{"formula": "tetragonal Ru2AuZn9", "sg": "P4/mmm, No. 123", "xc": "DFT (r2SCAN)", "11 component of the elastic stiffness tensor in Voigt notation [GPa]": 175, "12 component of the elastic stiffness tensor in Voigt notation [GPa]": 135, "13 component of the elastic stiffness tensor in Voigt notation [GPa]": 110, "33 component of the elastic stiffness tensor in Voigt notation [GPa]": 188, "44 component of the elastic stiffness tensor in Voigt notation [GPa]": 59.8, "66 component of the elastic stiffness tensor in Voigt notation [GPa]": 85.1}
{"formula": "FeSi-type PdAl", "case": "lithium dopant on a palladium site (LiPd), sublattice concentration 1/16", "xc": "DFT (PBEsol)", "DOS within ~0.4 eV of EF [states/eV per atom]": 0.231}